Q: What does DFT-PBEsol give for Mg3ZnO4 (P4/mmm) (-1.5% uniaxial strain along [100])?
A: The E(ε) − E(0) is 2.109 meV per atom and the uniaxial normal stress (compression negative) is -4.399 GPa.

Task: estimate the PET-OMat-S+D3(BJ) (machine-learned potential) result for ordered Rb$_{0.5}$K$_{2.5}$P (P3m1) (+1.5% biaxial strain in the (0001) plane).
Answer: E(ε) − E(0) 1.856 meV per atom and average of the two in-plane principal stresses (tension taken as positive) 0.554 GPa